First-principles data

cubic K$_{2}$AgSbBr$_{6}$ (space group Fm$\bar{3}$m) was studied in SevenNet-l3i5 (machine-learned potential), where its unit cell volume (Z = 4) equals 1423 Å³.

monoclinic Ba$_{2}$Pr$_{2}$Co$_{4}$O$_{11}$ (space group P2/m) was studied in r2SCAN+U, where its unit cell volume equals 239.8 Å³ and its number of atoms in the cell equals 19.

Within PET-MAD-S 1.6+D3(BJ) (machine-learned potential), orthorhombic MgF$_{2}$ (space group Pbcn) is found to have a cell volume (Z = 4) of 126.5 Å³.

Within DFT (r2SCAN), NaKCd2As2 (space group P4mm) is found to have a cell volume V of 155.1 Å³ and a number of formula units Z of 1.